First-principles data

| Formula | Space group | Theory | Result |
|---|---|---|---|
| Ba2Pu2O7 | #74 | r²SCAN | electron effective mass m_n* (density of states) 19 m_0; effective conduction band density of states (300 K) 2.1e+21 cm⁻³; splitting between the lowest CB and the next like-spin CB 0.05 eV; hole eff. mass 8.3 m_0; hole density-of-states effective mass 7.8 m_0; effective density of states in the valence band at 300 K 5.5e+20 cm⁻³ |
| CsRb3Cl4 | Cmmm | r2SCAN+rVV10 | electron effective mass m_n* (density of states) 0.43 m_0; effective conduction band density of states (300 K) 7e+18 cm⁻³; ΔE to next CB 0.70 eV; hole eff. mass 3.9 m_0; hole density-of-states effective mass 12 m_0; effective density of states in the valence band at 300 K 1e+21 cm⁻³ |